{"formula": "TiTeSe", "sg": "P3m1", "xc": "G₀W₀@r²SCAN", "electron inelastic mean free path λ at 5 eV in the G0W0 approximation [nm]": 1.5, "G0W0 hole lifetime at 2 eV [fs]": 6.3, "inelastic mean free path (IMFP) of 2 eV holes from G₀W₀ [nm]": 3.1}